DFT results

CsK2Br3 (Immm), at 4 GPa by G0W0+BSE -> refractive index at 589 nm with excitons 1.745
hexagonal AgBaZn (#187), (0001) surface, terminated by a half-occupied layer of Ba, with AgZn beneath by r²SCAN -> tensile surface stress averaged over directions 0.5 N/m
orthorhombic Be4NiO5 (#31) by r²SCAN -> shear modulus 136 GPa, Young's modulus 338 GPa
MgAgSn (I4/mmm), (110) surface, 6.8 Å film by r2SCAN+SOC -> work function 4.19 eV
rhombohedral Au9BaSb2 (#166) by r²SCAN -> interband ε2 (0.5 eV) 77, interband ε2 (0.75 eV) 53, interband ε2 (1 eV) 36, interband ε2 (1.25 eV) 29, interband ε2 (1.5 eV) 25, interband ε2 (2 eV) 17
rhombohedral As4Ga4HgSe (#160) by r2SCAN+rVV10 -> highest mode slope 4.3 cm-1/GPa, highest mode Gruneisen parameter 1.08, least Gruneisen parameter of modes from 50 cm-1 -0.9, bulk modulus 70 GPa
monoclinic Al2GeH2O6 (#15) by r²SCAN -> electron mass (at 18° from a) 0.41 m_e, electron mass (along b) 0.48 m_e, electron mass (at 18° from the normal to the ab plane) 0.49 m_e
cubic BaCaInZn (#216), (110) surface, 13.9 Å film by BEEF-vdW (remark: doubtful: it includes the strain energy of another functional's geometry) -> surface energy 0.53 J/m2
SrTaF7 (P21/m) by r²SCAN -> mean electronic relative permittivity 2.392, long-wavelength refractive index (mean over directions) 1.546
amorphous Al46La24B16Si14 oxide by r2SCAN+rVV10 (remark: a learned potential made the glass; this method failed its lab check; its conductivities tend to be low) -> Allen-Feldman thermal conductivity at 300 K 0.802 W/(m K), thermal diffusivity at 300 K 0.378 mm²/s
orthorhombic BaBi2CaMg (#36), mobile electrons by HSE06 + SOC -> Seebeck coefficient at 600 K (doping 1e+19 per cm³) -188 μV/K, Seebeck coefficient at 600 K (doping 1e+20 per cm³) -104 μV/K
monoclinic AgBaScSe3 (#11) by r2SCAN+rVV10 -> highest phonon frequency 276 cm-1, highest longitudinal phonon frequency at gamma 276 cm-1, mean phonon frequency 128 cm-1, Debye temperature of the mean phonon frequency 245 K, widest phonon gap 0 cm-1, zero point energy 23.8 meV/atom
ZrPtIn (P-62m) by r²SCAN (remark: without LO-TO splitting) -> highest zone-center phonon frequency 206 cm-1
monoclinic K2O3SW (#12) by r²SCAN -> calculated band gap 3.87 eV
monoclinic F6Mn3O2 (#7) by r2SCAN+U -> states at the Fermi level 0.017 per eV per atom
orthorhombic Co2Mn3Ni7 (#47) by LDA -> net magnetic moment 1.10 μB/atom
orthorhombic Ca2HgSb (#38) by r2SCAN+rVV10 -> states at Fermi level with spin-orbit coupling 0.22 per eV per atom
monoclinic F2N2Sn (#8) by r2SCAN+rVV10 -> energy above hull 145 meV/atom, cohesive energy 4.31 eV/atom, density 3.21 g/cm³, formation energy with spin-orbit coupling -1.335 eV/atom
monoclinic AsLa6Pt2Se3 (#12) by r2SCAN+rVV10 -> states at Fermi level with spin-orbit coupling 0.70 per eV per atom
SiSe2 (P21/c) by r2SCAN+rVV10 -> energy above hull 0.0 meV/atom, cohesive energy 3.91 eV/atom, density 3.80 g/cm³; vs observed: SiSe2 (Ibam): density = 3.65 g/cm³; SiSe2 (phase not stated): cohesive energy = 3.61 eV per atom (heats of formation)
R-3c Al2O3(01-12)/C2/m MnPS3(001) by r2SCAN+rVV10 with HSE06 band edges -> valence offset (film less substrate) -1.33 eV, conduction offset (film less substrate) 3.88 eV
I-42d CuGaTe2(110) covered by Fm-3m BaTe(100) by r2SCAN+rVV10 -> work of separation 0.34 J/m², shortest distance across 2.67 Å, interface dipole -1.15 eV
rhombohedral potassium hexafluoroarsenate (KAsF6) (#166), F vacancy, in the growth that favours it most by r2SCAN with HSE06 band edges -> formation energy with Fermi level in mid gap 1.14 eV
W2IrPt (P4/mmm) by r²SCAN -> elastic constant C13 217.2 GPa, elastic constant C33 583.6 GPa, elastic constant C44 221.3 GPa, Poisson's ratio (Hill average) 0.263, longitudinal speed of sound in a polycrystal 5.373 km/s, transverse speed of sound in a polycrystal 3.045 km/s
orthorhombic Ge4Pd (#68) by r²SCAN -> interband ε2 (3 eV) 21, interband ε2 (5 eV) 7.3
tetragonal AsBiCs2Yb2 (#99) by r2SCAN+rVV10 -> energy above hull 69 meV/atom, cohesive energy 2.87 eV/atom, density 6.30 g/cm³, formation energy with spin-orbit coupling -0.900 eV/atom
rhombohedral AgCuPd2 (#166) by r²SCAN -> bulk modulus 155 GPa
monoclinic Br6CuKPu (#15) by r2SCAN+U+rVV10 -> states at the Fermi level 0.57 per eV per atom
cubic Hg3MnTe4 (#215) by r2SCAN+rVV10 -> mean Bader basin volume (Hg) 29.7 Å³, mean Bader basin volume (Mn) 17.7 Å³, mean Bader basin volume (Te) 40.9 Å³
KTiBr3 (P1) by r2SCAN+U+rVV10 -> elastic constant (C45) 0.0 GPa, elastic constant (C46) 0.0 GPa, elastic constant (C56) 0.0 GPa
4H-SiC (P63mc), Sr on Si's site, site 2a at 0 0 0 by DD-RSH-CAM -> transition level above valence band (-1/-2) 2.02 eV, transition level below conduction band (-1/-2) 1.34 eV
KNaBeBr4 (P21/m) by r2SCAN+rVV10 -> quadrupole coupling size (Na) 0.974 MHz, highest NQR line (Na) 0.514 MHz, field gradient Vzz (Be) -0.046 ×10²¹ V/m², field gradient's asymmetry (Be) 0.51, quadrupole coupling size (Be) 0.059 MHz, highest NQR line (Be) 0.031 MHz